Simulation summary

r2SCAN gives Ag₅H₂F₁₂ (P2₁/c) a cell volume (Z = 2) of 484.9 Å³ and a volume per atom of 12.76 Å³.

LDA gives Au₃AgSn₄ (R3) a cell volume (hexagonal axes, Z = 3) of 500.5 Å³.

r2SCAN predicts that CsVB2O6 (Pmn21) has a cell volume V (20 atoms) of 289.6 Å³.

SevenNet-l3i5 (machine-learned potential) predicts that HgZn₄Se₃Te₂ (R3m) has a unit cell volume (hexagonal axes) of 818.1 Å³ and a number of atoms in the cell of 30.